First-principles data

With r2SCAN, harmonic, we obtain for Mo3C2H in P63/mmc, #194 an upper-to-lower edge frequency ratio of the lowest phonon band gap (r2SCAN, 1 if no gap) of 1.44, a zero-point energy (r2SCAN) of 87.9 meV atom⁻¹ and a r²SCAN-calculated S_vib at 298 K of 85.8 J/(mol K).
Calculations on AuSbTeO6 in P-31c, #163 with r2SCAN yield a hull distance of 110 meV atom⁻¹, a cohesive energy (E_coh) of 3.68 eV/atom, a DOS(EF) of 0.12 per eV per atom, a bare Sommerfeld coefficient of 2.43 mJ/(mol K²), a mass per unit volume of 7.19 g/cc and a formation enthalpy with spin-orbit coupling of -0.842 eV/atom.
With r2SCAN, we obtain for Ca2PtP in Amm2, #38 a hull distance of 114 meV atom⁻¹, a cohesive energy (E_coh) of 4.41 eV/atom, a DOS(EF) of 0.60 per eV per atom, a bare Sommerfeld coefficient of 5.60 mJ/(mol K²), a mass per unit volume of 5.54 g/cc and a formation enthalpy with spin-orbit coupling of -1.089 eV/atom.
Calculations on Y5RuRh2 in Pbam, #55 with r2SCAN yield a hull distance of 50 meV atom⁻¹, a cohesive energy (E_coh) of 5.27 eV/atom, a DOS(EF) of 0.59 per eV per atom, a bare Sommerfeld coefficient of 11.12 mJ/(mol K²) and a mass per unit volume of 6.54 g/cc.